2H-SSeW (space group P63mc) by GFN1-xTB (tight binding) → unit-cell volume (6 atoms) 106.6 Å³, volume per atom 17.76 Å³
In2AsN (space group P4/mmm) by optB88-vdW → unit-cell volume (4 atoms) 77.35 Å³